First-principles data

Calculations on Eu2AgCuP2 (P-6m2) with MACE-MPA-0 (machine-learned potential) yield a cell volume V of 126.8 Å³ and a number of formula units Z of 1.
Calculations on Ga1 Mg18 Ni8 Sb8 Te12 Zn1 (Pm, #6) with r²SCAN yield a cell volume V of 1070 Å³ and a number of formula units Z of 1.
Calculations on O5 Sc9 Te5 (P4/n, #85) with r2SCAN+rVV10 yield a cell volume V of 709.5 Å³, a number of atoms in the cell of 38 and a volume per atom of 18.67 Å³.
With GFN1-xTB (tight binding), we obtain for Al4 As1 P2 Sb1 (R3m, #160) a cell volume V (hexagonal axes) of 533.9 Å³ and a number of formula units Z of 3.